Calculated properties

crystal	space group	functional	result
Ca5Ag4	#14	DFT (r2SCAN)	energy above hull (E_hull) 12 meV atom⁻¹; atomisation energy per atom 2.71 eV per atom; D(EF) 0.57 per eV per atom; bare Sommerfeld coefficient 12.06 mJ/(mol K²); crystallographic density Dx 4.17 g cm⁻³
Cs2NaPa3S8	R3m	r2SCAN+rVV10	energy above hull (E_hull) 75 meV atom⁻¹; atomisation energy per atom 5.18 eV per atom; D(EF) 0.22 per eV per atom; bare Sommerfeld coefficient 7.4 mJ/(mol K²); crystallographic density Dx 4.25 g cm⁻³; DFT+SOC formation energy -1.772 eV per atom
Ti3SnH2	#40	DFT (r2SCAN)	energy above hull (E_hull) 12 meV atom⁻¹; atomisation energy per atom 4.14 eV per atom; D(EF) 0.57 per eV per atom; bare Sommerfeld coefficient 8.10 mJ/(mol K²); crystallographic density Dx 5.77 g cm⁻³; DFT+SOC formation energy -0.473 eV per atom
PtAuSe4	#12	r2SCAN+rVV10	energy above hull (E_hull) 47 meV atom⁻¹; atomisation energy per atom 3.66 eV per atom; D(EF) 0.32 per eV per atom; bare Sommerfeld coefficient 4.56 mJ/(mol K²); crystallographic density Dx 9.51 g cm⁻³; DFT+SOC formation energy -0.203 eV per atom
Hf3Pd2Zn3	P-62m	DFT (r2SCAN)	energy above hull (E_hull) 107 meV atom⁻¹; atomisation energy per atom 4.36 eV per atom; D(EF) 0.71 per eV per atom; bare Sommerfeld coefficient 13.36 mJ/(mol K²); crystallographic density Dx 11.01 g cm⁻³; DFT+SOC formation energy -0.394 eV per atom
LaY2AlN	#123	DFT (r2SCAN)	energy above hull (E_hull) 65 meV atom⁻¹; atomisation energy per atom 5.06 eV per atom; D(EF) 0.41 per eV per atom; bare Sommerfeld coefficient 4.85 mJ/(mol K²); crystallographic density Dx 5.08 g cm⁻³
Ca3La2Ir2	#12	DFT (r2SCAN)	energy above hull (E_hull) 0.0 meV atom⁻¹; atomisation energy per atom 4.54 eV per atom; D(EF) 0.40 per eV per atom; bare Sommerfeld coefficient 6.58 mJ/(mol K²); crystallographic density Dx 6.19 g cm⁻³; DFT+SOC formation energy -0.468 eV per atom
CuIn2S4	I-4	DFT (r2SCAN)	energy above hull (E_hull) 101 meV atom⁻¹; atomisation energy per atom 3.47 eV per atom; D(EF) 0.75 per eV per atom; bare Sommerfeld coefficient 12.32 mJ/(mol K²); crystallographic density Dx 4.27 g cm⁻³
Zr4PtAg	#123	DFT (r2SCAN)	energy above hull (E_hull) 28 meV atom⁻¹; atomisation energy per atom 5.65 eV per atom; D(EF) 0.48 per eV per atom; bare Sommerfeld coefficient 6.78 mJ/(mol K²); crystallographic density Dx 8.93 g cm⁻³; DFT+SOC formation energy -0.427 eV per atom
La8P3Se5	#166	r2SCAN+rVV10	energy above hull (E_hull) 1 meV atom⁻¹; atomisation energy per atom 5.80 eV per atom; D(EF) 0.35 per eV per atom; bare Sommerfeld coefficient 13.3 mJ/(mol K²); crystallographic density Dx 5.94 g cm⁻³
ZrTi4Ru5	P4/mmm	DFT (r2SCAN)	energy above hull (E_hull) 27 meV atom⁻¹; atomisation energy per atom 6.38 eV per atom; D(EF) 0.25 per eV per atom; bare Sommerfeld coefficient 5.9 mJ/(mol K²); crystallographic density Dx 8.73 g cm⁻³
CePa2Pu3N6	C2/m	DFT (r2SCAN)	energy above hull (E_hull) 0.0 meV atom⁻¹; atomisation energy per atom 6.32 eV per atom; D(EF) 0.34 per eV per atom; bare Sommerfeld coefficient 9.7 mJ/(mol K²); crystallographic density Dx 12.65 g cm⁻³; DFT+SOC formation energy -1.730 eV per atom
Y2AuSn3	#69	DFT (r2SCAN)	energy above hull (E_hull) 253 meV atom⁻¹; atomisation energy per atom 4.12 eV per atom; D(EF) 0.42 per eV per atom; bare Sommerfeld coefficient 5.94 mJ/(mol K²); crystallographic density Dx 7.88 g cm⁻³; DFT+SOC formation energy -0.555 eV per atom
K5Ce2(SO4)6·H2O	#9	r2SCAN+U	energy above hull (E_hull) 0.0 meV atom⁻¹; D(EF) 0.27 per eV per atom; bare Sommerfeld coefficient 25.6 mJ/(mol K²); crystallographic density Dx 3.18 g cm⁻³
Ba3Pd2Sb4	C2/m	r2SCAN+rVV10	energy above hull (E_hull) 60 meV atom⁻¹; atomisation energy per atom 3.94 eV per atom; D(EF) 0.39 per eV per atom; bare Sommerfeld coefficient 8.28 mJ/(mol K²); crystallographic density Dx 6.79 g cm⁻³; DFT+SOC formation energy -0.972 eV per atom
Nb3In	#123	DFT (r2SCAN)	energy above hull (E_hull) 25 meV atom⁻¹; atomisation energy per atom 5.48 eV per atom; D(EF) 0.58 per eV per atom; bare Sommerfeld coefficient 5.44 mJ/(mol K²); crystallographic density Dx 8.76 g cm⁻³